Simulation summary

hexagonal ZnMo2TiC2 (space group P63/mmc, #194), (10-12) facet / DFT (r2SCAN) / surface energy: 2.34 J m-2
SrSnAs2 (space group I4/mcm), (211) surface / r²SCAN+rVV10 / surface energy: 0.69 J m-2
BiHf4Zr3O16 (space group P1), (100) surface / DFT (r2SCAN) (remark: may be polar) / surface energy: 1.17 J m-2
LiWRu2 (space group Fm-3m), (210) surface / DFT (r2SCAN) / surface energy: 2.79 J m-2
orthorhombic GaYSr2Te5 (space group Cmc21, #36), (100) facet, GaYSr2Te5 termination above GaYSr2Te5 / r²SCAN+rVV10 / surface energy: 0.78 J m-2
orthorhombic Ga (space group Pnnm, #58), (130) facet / DFT-PBEsol / surface energy: 0.44 J m-2 [measured: Ga (Cmce): mean surface energy 0.767 J/m² (283 to 293 K)]
rhombohedral NiB4 (space group R-3m, #166), (11-20) facet, 8.7-Å-thick slab / DFT (r2SCAN) / surface energy: 2.36 J m-2
orthorhombic Ni6GeB2 (space group Immm, #71), (211) facet, spin-paired calculation / DFT (r2SCAN) / surface energy: 1.95 J m-2
rhombohedral AlZn2PtY4 (space group R-3m, #166), (11-20) facet, 5.0-Å-thick slab / PET-MAD-S 1.6 (machine-learned potential) / surface energy: 1.05 J m-2
cubic MoNb3 (space group Pm-3n, #223), (321) facet / DFT (r2SCAN) / surface energy: 2.42 J m-2
TiIr3Al2 (space group P4/mmm), (102) surface / DFT (r2SCAN) / surface energy: 2.47 J m-2
orthorhombic Ga8Ni3Y3 (space group Immm, #71), (100) facet, spin-paired calculation / DFT-PBEsol / surface energy: 1.44 J m-2
hexagonal Zr5Sb3O (space group P63/mcm, #193), (11-22) facet / DFT (r2SCAN) / surface energy: 0.96 J m-2
triclinic V2MgO6 (space group P-1, #2), (110) facet / DFT (r2SCAN) / surface energy: 0.50 J m-2
chalcopyrite SnCdP2, (101) facet, a half-occupied layer of P termination above Cd, P and Sn / r²SCAN+rVV10 / surface energy: 0.89 J m-2
orthorhombic VThO4 (space group Cmc21, #36), (021) facet / DFT (r2SCAN) / surface energy: 1.12 J m-2